Simulation summary

When FeCo<sub>4</sub>Pd<sub>3</sub> (space group #139) is calculated with SOGGA (remark: another spin order may be lower), the net magnetic moment is 10.79 μB/formula unit. We ran DFT (r2SCAN) on CaTi<sub>2</sub>N<sub>3</sub> (space group #164) and found that its net magnetic moment is 0.00 μB/formula unit. We ran r²SCAN+U on TlInUCl<sub>6</sub> (space group #163) and found that its net magnetic moment is 2.00 μB/formula unit. We ran r²SCAN0 on Cd<sub>3</sub>BeTe<sub>4</sub> (space group #121) and found that its net magnetic moment is 0.00 μB/formula unit. When Mn<sub>3</sub>WSb<sub>4</sub> (space group #10) is calculated with DFT-PBEsol (remark: another spin order may be lower), the net magnetic moment is 7.79 μB/formula unit. When K<sub>2</sub>Ag (space group #191) is calculated with DFT-PBE, the net magnetic moment is 0.00 μB/formula unit. When K<sub>4</sub>YSb<sub>3</sub>Te<sub>8</sub> (space group #166) is calculated with r²SCAN+rVV10, the net magnetic moment is 0.00 μB/formula unit. We ran TM on In<sub>2</sub>Ga<sub>2</sub>ZnCuO<sub>8</sub> (space group #6) (remark: another spin order may be lower) and found that its net magnetic moment is 1.01 μB/formula unit. When Fe<sub>2</sub>NiAl<sub>3</sub> (space group #123) is calculated with DFT (r2SCAN) (remark: another spin order may be lower), the net magnetic moment is 1.00 μB/formula unit. When Ag<sub>5</sub>Fe<sub>3</sub>Ga<sub>2</sub>S<sub>10</sub> (space group #6) is calculated with r²SCAN+rVV10, the net magnetic moment is 0.00 μB/formula unit. We ran r²SCAN+rVV10 on GdIn<sub>15</sub>Ge<sub>8</sub>Te<sub>48</sub> (space group #1) (remark: the magnetic order is undecided) and found that its net magnetic moment is 7.00 μB/formula unit. When Bi<sub>2</sub>MnO<sub>3</sub>F<sub>3</sub> (space group #4) is calculated with r²SCAN+rVV10 (remark: the magnetic order is undecided), the net magnetic moment is 4.00 μB/formula unit. When Cu<sub>5</sub>Si<sub>2</sub>S (space group #84) is calculated with DFT (r2SCAN), the net magnetic moment is 0.00 μB/formula unit. When PbRuO<sub>3</sub> (space group #74) is calculated with DFT-PBEsol, the net magnetic moment is 0.96 μB/formula unit. We ran DFT (r2SCAN) on Hf<sub>3</sub>WN<sub>6</sub> (space group #206) and found that its net magnetic moment is 0.00 μB/formula unit. When C<sub>4</sub>H<sub>24</sub>Cl<sub>2</sub>N<sub>8</sub>NiO<sub>8</sub>S<sub>4</sub> (space group #2) is calculated with r²SCAN+rVV10 (remark: another spin order may be lower), the net magnetic moment is 2.00 μB/formula unit. We ran DFT-PBEsol on Mn2NiAl3 (space group P4/mmm) (remark: other calculations of this phase find no net moment) and found that its net magnetic moment is 4.19 μB/formula unit. We ran r²SCAN+rVV10 on KTaSeF<sub>4</sub> (space group #9) and found that its net magnetic moment is 0.00 μB/formula unit. We ran hybrid DFT (HSE06) on Ca<sub>5</sub>Nb<sub>4</sub>O<sub>15</sub> (space group #165) and found that its net magnetic moment is 0.00 μB/formula unit. We ran DFT (r2SCAN) on NaMn3Ir2As (space group P4/nmm) and found that its net magnetic moment is 0.00 μB/formula unit. When Ca<sub>4</sub>Al<sub>8</sub>TeSe<sub>15</sub> (space group #3) is calculated with DFT (r2SCAN), the net magnetic moment is 0.00 μB/formula unit. We ran DFT (r2SCAN) on UGe<sub>3</sub> (space group #12) and found that its net magnetic moment is 0.00 μB/formula unit. When LiInI (space group P4/nmm) is calculated with r²SCAN+rVV10, the net magnetic moment is 0.00 μB/formula unit. We ran r²SCAN+rVV10 on RbSbO<sub>2</sub> (space group #15) and found that its net magnetic moment is 0.00 μB/formula unit.